HSE06 predicts that an O vacancy defect (Vac_{O}) in M-LiO₈Ta₃ (8f (0.15, 0.05, 0.06)) (remark: further charges may be stable) has a zero-phonon line for hole capture in charge state +1 of 3.90 eV, a Franck–Condon relaxation energy on hole trapping by the +1 charge state of 1.42 eV, an average vibrational quantum for hole capture by a center of charge +1 of 60 meV, a lower bound on the electron–phonon coupling strength (Huang–Rhys S) for hole capture at defect charge +1 of 23.6, a classical NMP hole-capture barrier (initial charge state +1) of 1.09 eV and a peak photon energy emitted if hole capture by the +1 charge state is radiative of 2.49 eV.

r2SCAN+rVV10 with HSE06 band edges gives Ca vacancy in SrCaTeSe (space group R3m) a zero-phonon line for electron capture in charge state -1 of 1.61 eV, a relaxation energy E_rel (electron capture, initial charge -1) of 0.37 eV, an average phonon energy for electron capture in charge state -1 of 18 meV, a lower-bound Huang-Rhys factor for capture of an electron by the defect with charge -1 of 20.2, a configuration-coordinate crossing-point barrier for electron capture by the -1 charge state of 1.03 eV and a luminescence peak if a centre of charge -1 captures an electron radiatively of 1.24 eV.

r2SCAN with HSE06 band edges gives P-site C (C_{P}) in Mg₂P₄SiSn (space group I4̄, tetragonal) a zero-phonon line for electron capture in charge state 0 of 1.85 eV, a relaxation energy E_rel (electron capture, initial charge 0) of 0.14 eV, an average phonon energy for electron capture in charge state 0 of 40 meV, a lower-bound Huang-Rhys factor for capture of an electron by the defect with charge 0 of 3.4, a configuration-coordinate crossing-point barrier for electron capture by the 0 charge state of 5.39 eV and a luminescence peak if a centre of charge 0 captures an electron radiatively of 1.71 eV.

r2SCAN with HSE06 band edges gives Na-site Mg (Mg_{Na}) in B₂₁CsNa₈O₃₆ (space group I4̄, tetragonal) (8g site at (0.1, 0.39, 0.95)) (remark: further charges may be stable) a zero-phonon line for hole capture in charge state 0 of 5.08 eV, a Franck–Condon relaxation energy on hole trapping by the 0 charge state of 2.61 eV, an average vibrational quantum for hole capture by a center of charge 0 of 102 meV, a lower bound on the electron–phonon coupling strength (Huang–Rhys S) for hole capture at defect charge 0 of 25.5, a classical NMP hole-capture barrier (initial charge state 0) of 0.59 eV and a peak photon energy emitted if hole capture by the 0 charge state is radiative of 2.47 eV.

r2SCAN with HSE06 band edges gives interstitial W (Wᵢ) in zincblende cadmium sulfide (remark: further charges may be stable) a zero-phonon line for electron capture in charge state +4 of 1.22 eV, a relaxation energy E_rel (electron capture, initial charge +4) of 0.34 eV, an average phonon energy for electron capture in charge state +4 of 21 meV, a lower-bound Huang-Rhys factor for capture of an electron by the defect with charge +4 of 15.9, a configuration-coordinate crossing-point barrier for electron capture by the +4 charge state of 0.57 eV and a luminescence peak if a centre of charge +4 captures an electron radiatively of 0.88 eV.

r2SCAN with HSE06 band edges predicts that Fe on In's site in bixbyite In2O3 (space group Ia-3) (site 8a at 0 0 0) has a zero-phonon line for electron capture in charge state +1 of 1.30 eV, a relaxation energy E_rel (electron capture, initial charge +1) of 0.98 eV, an average phonon energy for electron capture in charge state +1 of 67 meV, a lower-bound Huang-Rhys factor for capture of an electron by the defect with charge +1 of 14.5 and a configuration-coordinate crossing-point barrier for electron capture by the +1 charge state of 0.03 eV.

HSE06 predicts that Ga-site Ti (Ti_{Ga}) in wurtzite gallium nitride (remark: further charges may be stable) has a zero-phonon line for hole capture in charge state 0 of 2.99 eV, a Franck–Condon relaxation energy on hole trapping by the 0 charge state of 0.69 eV, an average vibrational quantum for hole capture by a center of charge 0 of 82 meV, a lower bound on the electron–phonon coupling strength (Huang–Rhys S) for hole capture at defect charge 0 of 8.4, a classical NMP hole-capture barrier (initial charge state 0) of 1.93 eV and a peak photon energy emitted if hole capture by the 0 charge state is radiative of 2.30 eV.

r2SCAN with HSE06 band edges gives a La vacancy defect (Vac_{La}) in LaO₃Tm (space group Pnma, orthorhombic) a zero-phonon line for electron capture in charge state -2 of 4.92 eV, a relaxation energy E_rel (electron capture, initial charge -2) of 1.20 eV, an average phonon energy for electron capture in charge state -2 of 42 meV, a lower-bound Huang-Rhys factor for capture of an electron by the defect with charge -2 of 28.5, a configuration-coordinate crossing-point barrier for electron capture by the -2 charge state of 2.87 eV and a luminescence peak if a centre of charge -2 captures an electron radiatively of 3.71 eV.

r2SCAN with HSE06 band edges gives Pm on K's site in K4B10O15(OH)4 (space group C2/c) (site 8f at 0.22 0.39 0.35) a zero-phonon line for hole capture in charge state +1 of 4.04 eV, a Franck–Condon relaxation energy on hole trapping by the +1 charge state of 1.54 eV, an average vibrational quantum for hole capture by a center of charge +1 of 99 meV, a classical NMP hole-capture barrier (initial charge state +1) of 1.02 eV, a peak photon energy emitted if hole capture by the +1 charge state is radiative of 2.50 eV and a 300 K emission peak width (FWHM) for capture of a VBM hole by the +1 charge state of 0.94 eV.

r2SCAN+rVV10 with HSE06 band edges predicts that a Hg antisite on the Se site (Hg_{Se}) in HgMgSe₂ (space group P3m1, trigonal) (1b position, fractional coordinates 1/3, 2/3, 0.11) (remark: further charges may be stable) has a zero-phonon line for electron capture in charge state +1 of 0.60 eV, a relaxation energy E_rel (electron capture, initial charge +1) of 0.57 eV, an average phonon energy for electron capture in charge state +1 of 14 meV, a lower-bound Huang-Rhys factor for capture of an electron by the defect with charge +1 of 41.8 and a configuration-coordinate crossing-point barrier for electron capture by the +1 charge state of 0.00 eV.

r2SCAN with HSE06 band edges gives a Si vacancy defect (Vac_{Si}) in Al₂BeN₄Si (space group I4̄2m, tetragonal) a zero-phonon line for electron capture in charge state +2 of 2.57 eV, a relaxation energy E_rel (electron capture, initial charge +2) of 0.91 eV, an average phonon energy for electron capture in charge state +2 of 66 meV, a lower-bound Huang-Rhys factor for capture of an electron by the defect with charge +2 of 13.7, a configuration-coordinate crossing-point barrier for electron capture by the +2 charge state of 0.76 eV and a luminescence peak if a centre of charge +2 captures an electron radiatively of 1.66 eV.

DD-RSH-CAM gives Ba-site Zr (Zr_{Ba}) in tetragonal barium titanate (space group P4mm, tetragonal) (remark: further charges may be stable; By its imaginary polar vibration the perfect crystal would distort at 0 K, and these numbers are for the undistorted form) a zero-phonon line for hole capture in charge state +1 of 3.36 eV, a Franck–Condon relaxation energy on hole trapping by the +1 charge state of 1.20 eV, an average vibrational quantum for hole capture by a center of charge +1 of 79 meV, a peak photon energy emitted if hole capture by the +1 charge state is radiative of 2.16 eV and a 300 K emission peak width (FWHM) for capture of a VBM hole by the +1 charge state of 0.76 eV.

r2SCAN+rVV10 with HSE06 band edges gives a Se antisite on the Zn site (Se_{Zn}) in SeTe₃Zn₄ (space group P4̄3m, cubic) a zero-phonon line for hole capture in charge state -2 of 1.32 eV, a Franck–Condon relaxation energy on hole trapping by the -2 charge state of 0.62 eV, an average vibrational quantum for hole capture by a center of charge -2 of 9 meV, a lower bound on the electron–phonon coupling strength (Huang–Rhys S) for hole capture at defect charge -2 of 70.7, a classical NMP hole-capture barrier (initial charge state -2) of 0.20 eV and a peak photon energy emitted if hole capture by the -2 charge state is radiative of 0.71 eV.

r2SCAN with HSE06 band edges predicts that O vacancy in CaAl2O4 (space group P21/c) (site 4e at 0.49 0.66 0.56) (remark: further charges may be stable) has a zero-phonon line for hole capture in charge state 0 of 3.39 eV, a Franck–Condon relaxation energy on hole trapping by the 0 charge state of 1.51 eV, an average vibrational quantum for hole capture by a center of charge 0 of 66 meV, a lower bound on the electron–phonon coupling strength (Huang–Rhys S) for hole capture at defect charge 0 of 22.8, a classical NMP hole-capture barrier (initial charge state 0) of 0.59 eV and a peak photon energy emitted if hole capture by the 0 charge state is radiative of 1.88 eV.

r2SCAN with HSE06 band edges predicts that O-site C (C_{O}) in cristobalite-type boron phosphate has a zero-phonon line for hole capture in charge state -1 of 5.45 eV, a Franck–Condon relaxation energy on hole trapping by the -1 charge state of 1.26 eV, an average vibrational quantum for hole capture by a center of charge -1 of 108 meV, a lower bound on the electron–phonon coupling strength (Huang–Rhys S) for hole capture at defect charge -1 of 11.7 and a peak photon energy emitted if hole capture by the -1 charge state is radiative of 4.19 eV.

DD-RSH-CAM gives Pt on Zr's site in ZrO2 (space group Pca21) a zero-phonon line for hole capture in charge state -1 of 3.31 eV, a Franck–Condon relaxation energy on hole trapping by the -1 charge state of 1.71 eV, an average vibrational quantum for hole capture by a center of charge -1 of 49 meV, a lower bound on the electron–phonon coupling strength (Huang–Rhys S) for hole capture at defect charge -1 of 34.8, a classical NMP hole-capture barrier (initial charge state -1) of 0.37 eV and a peak photon energy emitted if hole capture by the -1 charge state is radiative of 1.60 eV.

r2SCAN+rVV10 with HSE06 band edges predicts that Sb-site Te (Te_{Sb}) in antimony trisulfide (Sb₂S₃) (space group C2/m, monoclinic) (4i position, fractional coordinates 0.01, 0, 0.29) has a zero-phonon line for hole capture in charge state -3 of 1.12 eV, a Franck–Condon relaxation energy on hole trapping by the -3 charge state of 0.31 eV, an average vibrational quantum for hole capture by a center of charge -3 of 22 meV, a lower bound on the electron–phonon coupling strength (Huang–Rhys S) for hole capture at defect charge -3 of 14.2, a classical NMP hole-capture barrier (initial charge state -3) of 0.53 eV and a peak photon energy emitted if hole capture by the -3 charge state is radiative of 0.81 eV.

r2SCAN with HSE06 band edges gives O vacancy in RbLiMoO4 (space group Cc) (site 4a at 0.12 0.06 0.78) a zero-phonon line for electron capture in charge state +1 of 3.11 eV and a relaxation energy E_rel (electron capture, initial charge +1) of 2.52 eV.

r2SCAN with HSE06 band edges predicts that O-site Cl (Cl_{O}) in O₂₀Sn₉Ti (space group C2/m, monoclinic) (4i position, fractional coordinates 0.06, 0, 0.25) (remark: further charges may be stable) has a zero-phonon line for hole capture in charge state 0 of 2.87 eV, a Franck–Condon relaxation energy on hole trapping by the 0 charge state of 0.78 eV, an average vibrational quantum for hole capture by a center of charge 0 of 73 meV, a lower bound on the electron–phonon coupling strength (Huang–Rhys S) for hole capture at defect charge 0 of 10.7, a classical NMP hole-capture barrier (initial charge state 0) of 1.39 eV and a peak photon energy emitted if hole capture by the 0 charge state is radiative of 2.09 eV.

DD-RSH-CAM predicts that a native Y interstitial (Yᵢ) in CaFe2O4-type strontium yttrium oxide has a zero-phonon line for hole capture in charge state +2 of 5.62 eV, a Franck–Condon relaxation energy on hole trapping by the +2 charge state of 1.07 eV, a peak photon energy emitted if hole capture by the +2 charge state is radiative of 4.55 eV and a 300 K emission peak width (FWHM) for capture of a VBM hole by the +2 charge state of 0.66 eV.

r2SCAN with HSE06 band edges gives a native Ba interstitial (Baᵢ) in AgBaO₉P₃ (space group P2₁2₁2₁, orthorhombic) (remark: further charges may be stable) a zero-phonon line for hole capture in charge state +1 of 3.20 eV, a Franck–Condon relaxation energy on hole trapping by the +1 charge state of 1.16 eV, an average vibrational quantum for hole capture by a center of charge +1 of 53 meV, a peak photon energy emitted if hole capture by the +1 charge state is radiative of 2.04 eV and a 300 K emission peak width (FWHM) for capture of a VBM hole by the +1 charge state of 0.66 eV.

r2SCAN with HSE06 band edges predicts that a S vacancy defect (Vac_{S}) in InS₆Sc₃ (space group R3, rhombohedral) (Wyck. 9b, frac. coords. 0.0 0.69 0.6) (remark: further charges may be stable) has a zero-phonon line for hole capture in charge state 0 of 1.37 eV and a classical NMP hole-capture barrier (initial charge state 0) of 0.01 eV.

r2SCAN with HSE06 band edges gives Ce on Tb's site in Tb3WO6(BO3) (space group P63) (remark: further charges may be stable) a zero-phonon line for hole capture in charge state 0 of 3.01 eV, an average vibrational quantum for hole capture by a center of charge 0 of 71 meV and a peak photon energy emitted if hole capture by the 0 charge state is radiative of 2.28 eV.

r2SCAN with HSE06 band edges predicts that Cd-site In (In_{Cd}) in wurtz-stannite CdLi₂S₄Si has a zero-phonon line for hole capture in charge state 0 of 2.84 eV, a Franck–Condon relaxation energy on hole trapping by the 0 charge state of 0.84 eV, an average vibrational quantum for hole capture by a center of charge 0 of 35 meV, a lower bound on the electron–phonon coupling strength (Huang–Rhys S) for hole capture at defect charge 0 of 24.2, a classical NMP hole-capture barrier (initial charge state 0) of 1.18 eV and a peak photon energy emitted if hole capture by the 0 charge state is radiative of 1.99 eV.